Calculated properties

Crystal & Symmetry & System & Functional & Remark & Result \\
\hline
TaNbC$_{2}$ (tantalum niobium carbide) & P2/m, monoclinic & P4/mmm order & DFT-PBEsol & - & volume 11.0 Å³ per atom \\
Mg$_{2}$ZnSeS$_{2}$ & Cmc2$_{1}$, orthorhombic & fluorine incorporated on the sulfur sublattice & r²SCAN with HSE06 band edges & further charges may be stable & emission width at 300 K (hole capture at charge -1) 0.58 eV \\
Ba$_{2}$InGaO$_{5}$ (barium indium gallium oxide) & Cmc2$_{1}$, orthorhombic & - & DFT-r2SCAN & - & mean Bader charge (Ba) 1.56 e; mean Bader charge (In) 1.85 e; mean Bader charge (Ga) 1.85 e; mean Bader charge (O) -1.36 e \\
zincblende zinc selenide & F$\bar{4}$3m, cubic & indium incorporated on the zinc sublattice & DFT-HSE06 & shallow levels aren't counted & only stable charge 1 e \\